First-principles data

At the SevenNet-l3i5 (machine-learned potential) level, HfZrSi2O8 [C222] shows a conventional cell volume of 280.5 Å³ and a number of formula units Z of 2.